Calculated properties

formula  space group  functional  result
MgO6PdY2  P21/c  HSE06  calculated smallest valence-to-conduction band separation at the same k-point 3.48 eV; calculated E_g^SOC 3.45 eV
Na2Sc2Se6Zr  C2/m  HSE06  calculated smallest valence-to-conduction band separation at the same k-point 2.55 eV; calculated E_g^SOC 1.58 eV; calculated E_g^dir (with SOC) 2.36 eV
sulfur  P3221  HSE06  calculated smallest valence-to-conduction band separation at the same k-point 3.00 eV
AgBO6Si2  C2/c  HSE06  calculated smallest valence-to-conduction band separation at the same k-point 4.86 eV; calculated E_g^SOC 4.52 eV
B2CrNi5O10  Pmc21  HSE06  calculated smallest valence-to-conduction band separation at the same k-point 1.26 eV
Rb2CaCd2S4  C2/m  HSE06  calculated smallest valence-to-conduction band separation at the same k-point 2.83 eV; calculated E_g^SOC 2.82 eV
CuN2F2  C2/m  HSE06  calculated smallest valence-to-conduction band separation at the same k-point 4.94 eV
BiRuTe  P21/c  HSE06  calculated smallest valence-to-conduction band separation at the same k-point 1.02 eV; calculated E_g^SOC 0.76 eV; calculated E_g^dir (with SOC) 0.84 eV
Cl12PtSc7  R-3  HSE06  calculated smallest valence-to-conduction band separation at the same k-point 1.28 eV; calculated E_g^SOC 1.19 eV
MgAl2O4  R3m  HSE06  calculated smallest valence-to-conduction band separation at the same k-point 6.66 eV; calculated E_g^SOC 6.65 eV
Rh2RuSi4  I41/a  HSE06  calculated smallest valence-to-conduction band separation at the same k-point 0.36 eV
Ba2MgS3SrTe2  P21/m  HSE06  calculated smallest valence-to-conduction band separation at the same k-point 1.11 eV
CFK3O3  R-3c  GW (G0W0 from r2SCAN)  calculated smallest valence-to-conduction band separation at the same k-point 7.65 eV; quasiparticle residue at the top of the valence band 0.81; quasiparticle residue at the bottom of the conduction band 0.89
MoO7Pt2  P21/c  HSE06  calculated smallest valence-to-conduction band separation at the same k-point 1.89 eV
AuF6Rb2  C2/m  HSE06  calculated smallest valence-to-conduction band separation at the same k-point 2.60 eV; calculated E_g^SOC 2.54 eV
CF2O3RaZn  P63/m  HSE06  calculated smallest valence-to-conduction band separation at the same k-point 6.85 eV; calculated E_g^SOC 6.80 eV; calculated E_g^dir (with SOC) 6.84 eV